{"formula": "C9H21Cl2N3OPt", "sg": "P-1", "xc": "r²SCAN + SOC", "valence-band spin splitting [meV]": 0.00, "valence-band linear Rashba/Dresselhaus spin-splitting coefficient [eV Å]": 0.00, "conduction-band spin splitting Δc [meV]": 0.00, "spin-splitting parameter α of the conduction band [eV Å]": 0.00}
{"formula": "monoclinic C8H2Cl5N", "sg": "No. 11", "xc": "r²SCAN+rVV10", "hole effective mass along [010] [m_e]": 1.6, "hole effective mass along a [m_e]": 17, "hole effective mass mh* normal to the (001) plane [m_e]": 43}
{"formula": "orthorhombic Ca2SiN2", "sg": "No. 64", "xc": "DFT (r2SCAN)", "elastic stiffness constant C44 [GPa]": 58.2, "elastic stiffness constant C55 [GPa]": 22.7, "elastic stiffness constant C66 [GPa]": 70.0}
{"formula": "Ni4PtGa3", "sg": "Pmma", "xc": "DFT (r2SCAN)", "absorption cross section per particle volume (C_abs/V) for a small sphere immersed in water, 400 to 700 nm [μm²/μm³]": 21, "absorption cross section per particle volume (C_abs/V) for a small sphere immersed in water, 700 to 1350 nm [μm²/μm³]": 4.7}
{"formula": "monoclinic Ba8Ga2Ge", "sg": "No. 12", "xc": "DFT (r2SCAN)", "cell volume per atom [Å^3/atom]": 43}
{"formula": "rhombohedral Sr2IrAl", "sg": "No. 160", "xc": "r²SCAN+rVV10", "remark": "metallic, and in good metals electrons carry most of the heat", "B/G": 3.13, "speed of longitudinal sound waves [km/s]": 2.97, "shear wave velocity [km/s]": 1.41, "mean sound velocity vm [km/s]": 1.58, "ΘD [K]": 147, "amorphous limit of the lattice thermal conductivity [W/m·K]": 0.32}
{"formula": "CsTlI4", "sg": "P21/c", "xc": "r²SCAN+rVV10 shifted to the HSE06 gap", "n (λ = 589 nm, E nearly ⊥ bc)": 2.46, "index of refraction for b-polarized light (589 nm)": 2.51, "refractive index n for 589 nm light polarised at 7° to the c axis": 2.71}
{"formula": "InAl3P2Sb2", "sg": "Cmm2", "xc": "B3PW91", "cell volume per atom [Å^3/atom]": 26}
{"formula": "Mg6AgAu", "sg": "P-6m2", "xc": "DFT (r2SCAN)", "D(EF) [per eV per atom]": 0.29}
{"formula": "triclinic ordered Mn2Ga0.5Al0.5", "sg": "No. 2", "xc": "DFT (r2SCAN)", "dNN(Mn–Mn) [angstrom]": 2.63, "closest Mn–Ga contact distance [angstrom]": 2.65, "closest Mn–Al contact distance [angstrom]": 2.66}
{"formula": "tetragonal Zn3BeTe4", "sg": "No. 121", "case": "T/K = 300", "xc": "r²SCAN+rVV10", "cubic force at classical thermal amplitudes (% of harmonic)": 20, "percent of heat-carrying phonon scattering due to four-phonon processes": 14, "100 × κC/(κP + κC)": 1}
{"formula": "LaSeF", "sg": "P-6m2", "case": "at 300 K", "xc": "DFT (r2SCAN)", "cubic force at classical thermal amplitudes (% of harmonic)": 15, "percent of heat-carrying phonon scattering due to four-phonon processes": 11, "100 × κC/(κP + κC)": 1}
{"formula": "Cs2CoBr4Cl2", "sg": "Immm", "xc": "r²SCAN+U+rVV10", "formation energy [eV/atom]": -1.2}
{"formula": "monoclinic BiAsTe3", "sg": "No. 11", "xc": "r²SCAN + SOC", "valence-band spin splitting [meV]": 0.00, "valence-band linear Rashba/Dresselhaus spin-splitting coefficient [eV Å]": 0.00, "conduction-band spin splitting Δc [meV]": 0.00, "spin-splitting parameter α of the conduction band [eV Å]": 0.00}
{"formula": "rhombohedral K2SnTe3O12", "sg": "No. 166", "xc": "DFT (r2SCAN)", "ab-plane hole mass [m_e]": 5.1, "hole effective mass along the c axis [m_e]": 2.3}
{"formula": "tetragonal VNi8", "sg": "No. 139", "xc": "DFT (r2SCAN)", "net magnetic moment μ [μ_B/atom]": 0.3}
{"formula": "MnCr2Te4", "sg": "Fd-3m", "xc": "r²SCAN+rVV10", "cell volume per atom [Å^3/atom]": 27}
{"formula": "rhombohedral InSiTe", "sg": "No. 166", "xc": "r²SCAN+rVV10", "mean on-site interatomic force constant (IFC) for In [N/m]": 133, "mean on-site interatomic force constant (IFC) for Si [N/m]": 159, "mean on-site interatomic force constant (IFC) for Te [N/m]": 111}
{"formula": "tetragonal Sr2CeN2Cl2", "sg": "No. 139", "xc": "hybrid DFT (HSE06)", "theoretical lowest direct bandgap [eV]": 2.64, "theoretical band gap including spin-orbit coupling [eV]": 2.54, "theoretical SOC-corrected minimum direct gap [eV]": 2.54}
{"formula": "rhombohedral ordered Ca2Mg0.5Zn0.5In", "sg": "No. 166", "xc": "DFT (r2SCAN)", "n(Zn 3d) per atom summed over filled states": 10, "centre of gravity of the occupied Zn 3d states with respect to the Fermi energy [eV]": -7.23, "n(In 5s) per atom summed over filled states": 1.6, "centre of gravity of the occupied In 5s states with respect to the Fermi energy [eV]": -5.24, "n(In 5p) per atom summed over filled states": 3.7, "centre of gravity of the occupied In 5p states with respect to the Fermi energy [eV]": -1.23}
{"formula": "tetragonal HoMn4Al8", "sg": "No. 139", "case": "single tellurium impurity atom", "xc": "DFT (r2SCAN)", "remark": "it replaces Al; with a chemical potential of -0.23 eV for the replaced atom", "enthalpy of dissolution of the solute from its elemental form [eV]": 1.07}
{"formula": "cubic TaFeRhZn", "sg": "No. 216", "xc": "DFT (r2SCAN)", "reflectance at a wavelength of 450 nm [%]": 51, "reflectance at a wavelength of 550 nm [%]": 49, "reflectance at a wavelength of 633 nm [%]": 51, "reflectance at a wavelength of 650 nm [%]": 51}
{"formula": "epsilon-silver vanadium oxide", "xc": "DFT (r2SCAN)", "highest polar longitudinal optical phonon frequency [1/cm]": 1016}
{"formula": "HfPt12Sn3", "sg": "P4/mmm", "xc": "DFT (r2SCAN)", "imaginary part of the interband dielectric function at 0.5 eV": 16, "imaginary part of the interband dielectric function at 0.75 eV": 19, "imaginary part of the interband dielectric function at 1 eV": 23, "imaginary part of the interband dielectric function at 1.25 eV": 31, "imaginary part of the interband dielectric function at 1.5 eV": 30, "imaginary part of the interband dielectric function at 2 eV": 39}